PET-MAD-S 1.6 (machine-learned potential) gives In₄GaAlN₆ [Cm, #8] a cell volume (24 atoms) of 332.7 Å³.

optB88-vdW gives SbGaSe₂Te [R3m, #160] a cell volume (hexagonal axes, Z = 3) of 416.9 Å³.

r²SCAN gives YbPb [P4/mmm, #123] a cell volume of 56.62 Å³ and a number of formula units Z of 1.

PBEsol gives CsKPdH₂ [I4mm, #107] a cell volume of 234.0 Å³ and a number of formula units Z of 2.

r²SCAN predicts that V3Mo2GaC4 [P63/mmc] has a cell volume of 214.0 Å³ and a number of formula units Z of 2.

r²SCAN+rVV10 predicts that SnNbS2 [P63/mmc] has a cell volume (Z = 2) of 166.6 Å³ and a volume per atom of 20.82 Å³.

r²SCAN gives OsSi4As4 [P1] a cell volume of 169.8 Å³ and a number of atoms in the cell of 9.

r²SCAN+rVV10 predicts that K₅O₂Cl₂ [C2/m, #12] has a cell volume of 473.4 Å³ and a number of atoms in the cell of 18.

rev-vdW-DF2 gives LiScBr₄ [P2/c, #13] a cell volume of 317.4 Å³ and a number of formula units Z of 2.

GFN1-xTB (tight binding) gives GaAlAsP [Cm, #8] a cell volume of 533.3 Å³ and a number of formula units Z of 6.

r²SCAN gives Ag3SbS3 [P21/c] a cell volume of 622.4 Å³ and a number of formula units Z of 4.

SCAN predicts that Ag [R-3m] has a cell volume (hexagonal axes, 9 atoms) of 153.5 Å³.